LiCrSe2 (P-3m1) (double counting: following, kelvin: 600) was studied in PBEsol+DMFT at 600 K, paramagnetic, where its paramagnetic bandgap Eg calculated with DMFT equals 1.1 eV, its largest long-lived local moment along one axis in paramagnetic DMFT equals 3.2 μB and its largest equal-time local moment ⟨m_z²⟩^(1/2) from dynamical mean-field theory (DMFT) equals 3.40 μB.

Within PBEsol, an AlAs(110) slab (film 12.0 angstroms in thickness) is found to have a mean distance to the closest neighbouring atom of 2.445 angstrom, a height difference between the highest and lowest nuclei in the film of 10.52 angstrom and a separation of the closest pair of atoms of 2.430 angstrom.

Al2BiS4 (P4/nnc) was studied in r2SCAN+rVV10, where its magnetization M equals 0.00 μB/atom.

A neutral vacant Ga site (VGa) in AlGa2As3 (Imm2) (30-site supercell, all Δμ = 0 relative to the elemental phases) was studied in revTPSS (remark: doubtful: it includes the strain energy of another functional's geometry), where its E_form equals 3.69 eV.

In2AcLa5 (I4/mmm) was studied in PBEsol, where its E_f equals -0.30 eV/atom.

HfO2: polar orthorhombic HfO2 with 2 O, 1 Zr and 2 H added, and 1 Hf removed, in charge state +2, structure f0a382 was studied in r2SCAN, where its E − E_start equals -0.39 eV.

SnAg2Pd (Fm-3m) was studied in PBEsol, where its lowest zone-center optical phonon frequency (negative if imaginary) equals 104.8 1/cm.

Within r2SCAN+rVV10, Rb2Ti2O5 (C2/m) is found to have an E_f of -2.90 eV/atom.

A two-dimensional crystal of MoSSe (in-plane strain: -1%, biaxial) was studied in r2SCAN, where its lowest zone-center optical phonon frequency (negative if imaginary) equals 134.1 1/cm.

TcTiO4 (Cmmm) was studied in r2SCAN+U, where its calculated direct band gap equals 1.24 eV.

RuFe (Fd-3m) was studied in r2SCAN+rVV10 (remark: not the ground state), where its calculated VBM–CBM gap equals 0.00 eV.

Within r2SCAN, LiNa2B3O6 (C2/c) is found to have a static dielectric constant κ of 7.0.

Ni4MnLa (F-43m) (transition: Curie) was studied in PBE force theorem, where its Curie–Weiss temperature from the magnetic force theorem equals 299 K, its magnon bandwidth from the magnetic force theorem equals 33 meV and its force-theorem spin wave stiffness coefficient equals 168 meV Å².

Within r2SCAN, MoLi2N2 (R3m) is found to have an E_f of -0.72 eV/atom.

Ga3Co (P4/mmm) was studied in PBEsol, where its second-order elastic constant C44 equals -8.18 GPa.

AlHgS2 (Pbam) was studied in r2SCAN+rVV10, where its E_f equals -0.84 eV/atom.

Within PBEsol, ScMgB4 (Pmmm) is found to have a ρ_calc of 3.229 g/cm3, a mean distance to the closest neighbouring atom of 2.010 angstrom, a mean bond length at the Mg site for 12-fold coordination of 2.494 angstrom and a mean bond length at the Sc site for 12-fold coordination of 2.504 angstrom.

Within vdW-DF, Al replacing Sn (AlSn) (next to 2 Au and 4 Cu) in Sn4Cu3Au (P2/m) (substitution level 1/16) (remark: doubtful: it includes the strain energy of another functional's geometry) is found to have a substitution energy E_sub of -0.37 eV.

Within PBE, fluorite-type LuH2 (Fm-3m) is found to have an average DOS within approximately ±0.2 eV of the Fermi level of 0.194 states/eV per atom and an average Fermi velocity of 7.176 10⁵ m/s.

CdAsP (I212121) was studied in r2SCAN, where its effective hole mass mh* along the direction of largest mass equals 0.81 m₀, its vertical energy spacing from the valence band edge to the next band below equals 0.65 eV, its minimum energy separation to the next conduction band for states near the CBM equals 2.15 eV, its smallest energy separation to the next band among states near the valence band maximum equals 0.53 eV, its magnitude of the exchange splitting of the conduction band edge equals 0.00 eV and its magnitude of the exchange splitting of the valence band edge equals 0.00 eV.

Cu2BaS2 (I4/mmm) was studied in PBE0, where its calculated minimum vertical band gap equals 2.143 eV. Experiment gives Cu2BaS2 (α, Pnma) a band gap of 2.3 eV.

Within r2SCAN+D3(BJ), a two-dimensional crystal of WNbSe4 (C2/m) (1 layer thick) is found to have an energy of cleavage of 0.47 J/m^2.

Within r2SCAN+rVV10, BaCsI3 (P4/nmm) is found to have a ρ_calc of 4.65 g/cm3, an energy above the convex hull of competing phases of 75 meV/atom and an energy of cohesion of 3.39 eV/atom. Experimentally, BaCsI3 (phase not stated) has a density of 4.8 g/cm³ (single crystal, Eu-doped).

Nb2BAs (P63/mmc) was studied in PBEsol with the coupling to phonons, where its Sommerfeld coefficient equals 3.73 mJ/(mol K²).

delta-AlO2H (Pmn21) was studied in PBE0, where its calculated direct band gap equals 8.63 eV, its ρ_calc equals 3.53 g/cm3 and its energy above the convex hull of competing phases equals 36 meV/atom. In the lab, AlO2H (Pmn21) shows a density of 3.533 g/cm³ (δ).

Within r2SCAN, PbTlLi2 (Fm-3m) is found to have a ρ_calc of 8.29 g/cm3, an energy above the convex hull of competing phases of 1 meV/atom, an energy of cohesion of 2.30 eV/atom and an electronic density of states at the Fermi level N(EF) of 0.35 per eV per atom.

Within PBE, OsVB4 (Pmma) is found to have a magnetization M of 0.00 μB/atom.

CrMnS2 (C2/m) was studied in r2SCAN, where its ρ_calc equals 4.15 g/cm3, its energy above the convex hull of competing phases equals 59 meV/atom and its energy of cohesion equals 4.12 eV/atom.

Within PBE, Ni4ZrAs2 (P42/mnm) is found to have a ρ_calc of 8.36 g/cm3, an energy above the convex hull of competing phases of -48 meV/atom, an energy of cohesion of 5.00 eV/atom and an electronic density of states at the Fermi level N(EF) of 0.98 per eV per atom.

SnZnMo2V4 (Pmmm) was studied in r2SCAN (remark: the magnetic order is undecided), where its magnetization M equals 0.00 μB/atom.

Within r2SCAN+rVV10, from the optical spectrum, InTl2Te2Se2 (P-4m2) is found to have a Drude plasma frequency of 4.92 eV.

NiPaP (P-6m2) was studied in r2SCAN, where its magnetization M equals 0.00 μB/atom.